First-principles data

Within DFT-r2SCAN, Au8Pd2Y [C2/m, monoclinic] is found to have a number of 4d electrons per yttrium atom in filled states of 2.2, a band center ε_4d − E_F of occupied Y states of -3.61 eV, a number of 4d electrons per palladium atom in filled states of 9.5, a band center ε_4d − E_F of occupied Pd states of -2.14 eV, a number of 5d electrons per gold atom in filled states of 9.7 and a band center ε_5d − E_F of occupied Au states of -4.46 eV.

Ti3Mn5Ca7SrO24 [Cm, monoclinic] was studied in r2SCAN+U, where its number of 3d electrons per manganese atom in filled states equals 4.8, its band center ε_3d − E_VBM of occupied Mn states equals -4.05 eV, its number of 3d electrons per titanium atom in filled states equals 1.9, its band center ε_3d − E_VBM of occupied Ti states equals -3.43 eV, its number of 2p electrons per oxygen atom in filled states equals 5.1 and its band center ε_2p − E_VBM of occupied O states equals -2.36 eV.

Within DFT-r2SCAN, ordered Zr3In0.5Al0.5 [P4/mmm, tetragonal] is found to have a number of 4d electrons per zirconium atom in filled states of 3.1, a band center ε_4d − E_F of occupied Zr states of -1.47 eV, a number of 5s electrons per indium atom in filled states of 1.1, a band center ε_5s − E_F of occupied In states of -6.32 eV, a number of 5p electrons per indium atom in filled states of 2.5 and a band center ε_5p − E_F of occupied In states of -2.34 eV.

Within r2SCAN+rVV10, CeCl3F [C2/m] is found to have a number of 2p electrons per fluorine atom in filled states of 5.4 and a band center ε_2p − E_VBM of occupied F states of -3.79 eV.

PuNaFr2At6 [Fm-3m, cubic] was studied in r2SCAN+rVV10, where its number of 6d electrons per plutonium atom in filled states equals 2.1, its band center ε_6d − E_VBM of occupied Pu states equals -3.62 eV, its number of 5f electrons per plutonium atom in filled states equals 5.3, its band center ε_5f − E_VBM of occupied Pu states equals -1.03 eV, its number of 6p electrons per astatine atom in filled states equals 5.4 and its band center ε_6p − E_VBM of occupied At states equals -1.83 eV.

Within DFT-r2SCAN, Rh6La2Sb [C2/m, monoclinic] is found to have a number of 5d electrons per lanthanum atom in filled states of 2.1, a band center ε_5d − E_F of occupied La states of -2.55 eV, a number of 4f electrons per lanthanum atom in filled states of 0.2, a band center ε_4f − E_F of occupied La states of -1.72 eV, a number of 4d electrons per rhodium atom in filled states of 8.3 and a band center ε_4d − E_F of occupied Rh states of -2.36 eV.

Within DFT-r2SCAN, Rb2CmF6 [P-62m, hexagonal] is found to have a number of 2p electrons per fluorine atom in filled states of 5.6 and a band center ε_2p − E_VBM of occupied F states of -1.53 eV.

C8H8N4O2S [Cc] was studied in r2SCAN+rVV10, where its number of 2p electrons per carbon atom in filled states equals 2.9, its band center ε_2p − E_VBM of occupied C states equals -4.35 eV, its number of 1s electrons per hydrogen atom in filled states equals 0.7, its band center ε_1s − E_VBM of occupied H states equals -5.54 eV, its number of 2p electrons per oxygen atom in filled states equals 4.8 and its band center ε_2p − E_VBM of occupied O states equals -3.02 eV.

Within DFT-r2SCAN, Al2AuCuS4 [I-42m, tetragonal] is found to have a number of 3d electrons per copper atom in filled states of 9.8, a band center ε_3d − E_VBM of occupied Cu states of -1.61 eV, a number of 5d electrons per gold atom in filled states of 9.7, a band center ε_5d − E_VBM of occupied Au states of -3.40 eV, a number of 3p electrons per aluminum atom in filled states of 1.6 and a number of 3p electrons per sulfur atom in filled states of 4.8.

PtIrGe6S2 [P-1, triclinic] was studied in DFT-r2SCAN, where its number of 4p electrons per germanium atom in filled states equals 2.4, its band center ε_4p − E_F of occupied Ge states equals -3.75 eV, its number of 3p electrons per sulfur atom in filled states equals 4.4 and its band center ε_3p − E_F of occupied S states equals -4.24 eV.

Within r2SCAN+rVV10, EuTlBr3 [Cmcm, orthorhombic] is found to have a number of 6s electrons per thallium atom in filled states of 1.9, a band center ε_6s − E_VBM of occupied Tl states of -6.26 eV, a number of 6p electrons per thallium atom in filled states of 0.8, a number of 5d electrons per europium atom in filled states of 1.2, a number of 4f electrons per europium atom in filled states of 7.0 and a band center ε_4f − E_VBM of occupied Eu states of -0.09 eV.

Pu2Pb2O7 [Cm, monoclinic] was studied in r2SCAN+U, where its number of 6s electrons per lead atom in filled states equals 1.8, its band center ε_6s − E_VBM of occupied Pb states equals -5.79 eV, its number of 6p electrons per lead atom in filled states equals 0.8, its band center ε_6p − E_VBM of occupied Pb states equals -3.16 eV, its number of 6d electrons per plutonium atom in filled states equals 1.5 and its band center ε_6d − E_VBM of occupied Pu states equals -3.82 eV.

Within r2SCAN+U, LiUO3 [R3c] is found to have a number of 6d electrons per uranium atom in filled states of 1.6, a band center ε_6d − E_VBM of occupied U states of -3.93 eV, a number of 5f electrons per uranium atom in filled states of 2.5, a band center ε_5f − E_VBM of occupied U states of -1.52 eV, a number of 2p electrons per oxygen atom in filled states of 4.7 and a band center ε_2p − E_VBM of occupied O states of -2.87 eV.

NbTaLa2N5 [Cmc21, orthorhombic] was studied in DFT-r2SCAN, where its number of 5d electrons per lanthanum atom in filled states equals 1.4, its band center ε_5d − E_F of occupied La states equals -4.05 eV, its number of 4f electrons per lanthanum atom in filled states equals 0.2, its band center ε_4f − E_F of occupied La states equals -3.17 eV, its number of 5d electrons per tantalum atom in filled states equals 2.8 and its band center ε_5d − E_F of occupied Ta states equals -4.57 eV.

Ni8Y2P [Amm2, orthorhombic] was studied in DFT-r2SCAN, where its number of 4d electrons per yttrium atom in filled states equals 2.3, its band center ε_4d − E_F of occupied Y states equals -2.84 eV, its number of 3d electrons per nickel atom in filled states equals 8.9, its band center ε_3d − E_F of occupied Ni states equals -2.02 eV, its number of 3p electrons per phosphorus atom in filled states equals 3.8 and its band center ε_3p − E_F of occupied P states equals -5.10 eV.

In4Pd2Tm5 [Pbam, orthorhombic] was studied in DFT-r2SCAN, where its number of 5d electrons per thulium atom in filled states equals 2.0, its band center ε_5d − E_F of occupied Tm states equals -2.34 eV, its number of 4d electrons per palladium atom in filled states equals 9.2, its band center ε_4d − E_F of occupied Pd states equals -3.80 eV, its number of 5s electrons per indium atom in filled states equals 1.1 and its band center ε_5s − E_F of occupied In states equals -5.92 eV.

Within DFT-r2SCAN, AgMn2Zr3 [P4/mmm, tetragonal] is found to have a number of 4d electrons per zirconium atom in filled states of 3.3, a band center ε_4d − E_F of occupied Zr states of -1.75 eV, a number of 3d electrons per manganese atom in filled states of 5.5, a band center ε_3d − E_F of occupied Mn states of -2.88 eV, a number of 4d electrons per silver atom in filled states of 9.7 and a band center ε_4d − E_F of occupied Ag states of -5.28 eV.

Within r2SCAN+U, Ba4AgCuO6 [Cmcm] is found to have a number of 2p electrons per oxygen atom in filled states of 5.3 and a band center ε_2p − E_VBM of occupied O states of -1.74 eV.

C5H15B10IO2 [P-1, triclinic] was studied in r2SCAN+rVV10, where its number of 2p electrons per carbon atom in filled states equals 2.6, its band center ε_2p − E_VBM of occupied C states equals -5.35 eV, its number of 1s electrons per hydrogen atom in filled states equals 0.8, its band center ε_1s − E_VBM of occupied H states equals -3.96 eV, its number of 2p electrons per boron atom in filled states equals 2.1 and its band center ε_2p − E_VBM of occupied B states equals -3.79 eV.

PaScS3 [Cmcm, orthorhombic] was studied in DFT-r2SCAN, where its number of 3d electrons per scandium atom in filled states equals 1.7, its number of 6d electrons per protactinium atom in filled states equals 2.3, its number of 5f electrons per protactinium atom in filled states equals 1.9, its band center ε_5f − E_VBM of occupied Pa states equals -1.08 eV, its number of 3p electrons per sulfur atom in filled states equals 4.6 and its band center ε_3p − E_VBM of occupied S states equals -4.40 eV.

Within DFT-r2SCAN, YLi2AsO [P4/mmm, tetragonal] is found to have a number of 2p electrons per oxygen atom in filled states of 5.2 and a band center ε_2p − E_VBM of occupied O states of -3.94 eV.

Au3Sm3Sb4 [I-43d, cubic] was studied in r2SCAN+rVV10, where its number of 5p electrons per antimony atom in filled states equals 3.7 and its band center ε_5p − E_VBM of occupied Sb states equals -2.57 eV.

Within DFT-r2SCAN, PrSeF [P4/nmm, tetragonal] is found to have a number of 5d electrons per praseodymium atom in filled states of 1.5, a band center ε_5d − E_VBM of occupied Pr states of -3.41 eV, a number of 4p electrons per selenium atom in filled states of 4.7, a band center ε_4p − E_VBM of occupied Se states of -1.71 eV, a number of 2p electrons per fluorine atom in filled states of 5.6 and a band center ε_2p − E_VBM of occupied F states of -5.91 eV.

Ga6Ir4Ca [I-42m, tetragonal] was studied in DFT-r2SCAN, where its number of 5d electrons per iridium atom in filled states equals 8.1, its band center ε_5d − E_F of occupied Ir states equals -2.55 eV, its number of 4s electrons per gallium atom in filled states equals 1.2, its band center ε_4s − E_F of occupied Ga states equals -6.15 eV, its number of 4p electrons per gallium atom in filled states equals 2.0 and its band center ε_4p − E_F of occupied Ga states equals -3.31 eV.

IrRh4La7 [Cm, monoclinic] was studied in DFT-r2SCAN, where its number of 5d electrons per lanthanum atom in filled states equals 2.1, its band center ε_5d − E_F of occupied La states equals -2.15 eV, its number of 4f electrons per lanthanum atom in filled states equals 0.2, its band center ε_4f − E_F of occupied La states equals -2.09 eV, its number of 4d electrons per rhodium atom in filled states equals 8.4 and its band center ε_4d − E_F of occupied Rh states equals -2.39 eV.

Within DFT-r2SCAN, GaCrSc2C [P4/mmm, tetragonal] is found to have a number of 4p electrons per gallium atom in filled states of 2.7, a band center ε_4p − E_F of occupied Ga states of -1.88 eV, a number of 2p electrons per carbon atom in filled states of 3.5 and a band center ε_2p − E_F of occupied C states of -2.99 eV.

Within DFT-r2SCAN, Sn3AgY2 [Fmmm, orthorhombic] is found to have a number of 4d electrons per yttrium atom in filled states of 2.2, a band center ε_4d − E_F of occupied Y states of -2.35 eV, a number of 4d electrons per silver atom in filled states of 9.8, a band center ε_4d − E_F of occupied Ag states of -5.46 eV, a number of 5s electrons per tin atom in filled states of 1.4 and a band center ε_5s − E_F of occupied Sn states of -7.89 eV.

Within DFT-r2SCAN, Cu4Pd5Ti [P4/mmm, tetragonal] is found to have a number of 3d electrons per titanium atom in filled states of 2.7, a band center ε_3d − E_F of occupied Ti states of -2.82 eV, a number of 4d electrons per palladium atom in filled states of 9.4, a band center ε_4d − E_F of occupied Pd states of -3.09 eV, a number of 3d electrons per copper atom in filled states of 9.8 and a band center ε_3d − E_F of occupied Cu states of -2.17 eV.

Within DFT-r2SCAN, ordered Mg0.75Zn0.25O [Pmmm, orthorhombic] is found to have a number of 3d electrons per zinc atom in filled states of 9.9, a band center ε_3d − E_VBM of occupied Zn states of -4.63 eV, a number of 2p electrons per oxygen atom in filled states of 5.5 and a band center ε_2p − E_VBM of occupied O states of -2.60 eV.

Within DFT-r2SCAN, Sn4AlNi15 [P4/mmm, tetragonal] is found to have a number of 3d electrons per nickel atom in filled states of 8.9, a band center ε_3d − E_F of occupied Ni states of -1.80 eV, a number of 3p electrons per aluminum atom in filled states of 2.4, a band center ε_3p − E_F of occupied Al states of -4.25 eV, a number of 5s electrons per tin atom in filled states of 1.5 and a band center ε_5s − E_F of occupied Sn states of -8.47 eV.

Na3La2HoSe6 [C2/m] was studied in r2SCAN+rVV10, where its number of 5d electrons per lanthanum atom in filled states equals 1.8, its number of 4f electrons per lanthanum atom in filled states equals 0.2, its band center ε_4f − E_VBM of occupied La states equals -0.80 eV, its number of 5d electrons per holmium atom in filled states equals 1.8, its number of 4p electrons per selenium atom in filled states equals 4.9 and its band center ε_4p − E_VBM of occupied Se states equals -1.34 eV.

Within DFT-r2SCAN, CaRh3As2 [C2/m] is found to have a number of 4d electrons per rhodium atom in filled states of 8.4, a band center ε_4d − E_F of occupied Rh states of -2.64 eV, a number of 4s electrons per arsenic atom in filled states of 1.6, a band center ε_4s − E_F of occupied As states of -12.11 eV, a number of 4p electrons per arsenic atom in filled states of 3.6 and a band center ε_4p − E_F of occupied As states of -4.46 eV.